Simulation summary

H5 Li2 Ni1 (#63) by r2SCAN shifted to the HSE06 gap -> refractive index at 589 nm for light polarized along a 0.98, refractive index at 589 nm for light polarized along b 1.97, refractive index n in the crystallographic c direction at λ = 589 nm 2.08
Cu2AgNi3O6 (C2/m) by SevenNet-l3i5 (machine-learned potential) (remark: doubtful: the cell and its end members may not have kept one structure) -> excess enthalpy over a mechanical mixture of C2/m CuNiO2 and C2/m AgNiO2 32.05 meV atom⁻¹
TiN(001)/InP(001) heterojunction with O replacing P at the interface, incorporated dose: 0.72x10^14 at/cm2 by r2SCAN meta-GGA (remark: a nearly equal site gives another shift; the reference site may not be converged; an idealized interface; this method failed its lab check on Si and Ge) -> E(solute at interface) − E(solute in bulk InP) -1.54 eV
rubidium hexafluoronickelate(IV) (Rb2NiF6) (#225) by r2SCAN+U -> E_above_hull 0.0 meV atom⁻¹, density ρ 3.84 g/cm3
Au3 Pt1 Zn8 (#69) by r2SCAN meta-GGA -> n(Pt 5d) per atom summed over filled states 9.4, centroid of the occupied Pt 5d PDOS (EF = 0) -3.29 eV, n(Au 5d) per atom summed over filled states 9.8, centroid of the occupied Au 5d PDOS (EF = 0) -5.10 eV, n(Zn 3d) per atom summed over filled states 10, centroid of the occupied Zn 3d PDOS (EF = 0) -7.43 eV
O6 Si2 Ti1 (#61) by HSE06 hybrid DFT -> computed energy band gap 5.2 eV
Ru1 V4 W1 (#65) by r2SCAN meta-GGA -> orbital-resolved DOS at EF for V 3d (eV⁻¹ per V atom) 0.45, orbital-resolved DOS at EF for W 5d (eV⁻¹ per W atom) 0.21, orbital-resolved DOS at EF for Ru 4d (eV⁻¹ per Ru atom) 0.18
CaHfV2O8 (I-4m2), at 300 K by r2SCAN meta-GGA -> 50% thermal conductivity accumulation frequency 72 cm⁻¹, 90% thermal conductivity accumulation frequency 260 cm⁻¹
F4 O1 Rb2 S1 Te1 (#8) by r2SCAN meta-GGA -> static relative permittivity 7
cubic Nb3Pt(100) grown on orthorhombic Sb2Se3(100) by r2SCAN+rVV10 (remark: this method failed a lab check: work of separation) -> work of interfacial separation 2.64 J m⁻²
cubic BaF2(111) grown on tetragonal CaGeN2(110) by r2SCAN+rVV10 -> work of interfacial separation 0.885 J m⁻², shortest interatomic distance across the interface 1.97 Å, interface dipole -0.468 eV
Ge2 Na1 O6 Y1 (#15) by r2SCAN meta-GGA -> main component Vzz of the EFG tensor at Ge -8.38 ×10²¹ V/m², Ge quadrupolar asymmetry parameter ηQ 0.20, Ge quadrupolar coupling magnitude 39.7 MHz, highest nuclear quadrupole resonance frequency of germanium 6.60 MHz
cubic NiAl(110) grown on hexagonal MgMoN2(0001), lattice match 2 by r2SCAN+rVV10 -> shortest interatomic distance across the interface 2.52 Å, interface dipole 1.45 eV
Ca2Sb2S5 (P21/c), La on Ca's site, site 4e at 0.33 0.23 0.17 by HSE06 hybrid DFT (remark: further charges may be stable) -> E(0/1+) - E_VBM 2.12 eV, E_CBM - E(0/1+) 0.02 eV
Cs1 P1 Se3 Te1 (#12) by r2SCAN+rVV10 -> mean atomic volume 32 A^3/atom
Hg2 Mg1 Te3 (#156) by DFT (PBEsol) -> E_form -0.4 eV atom⁻¹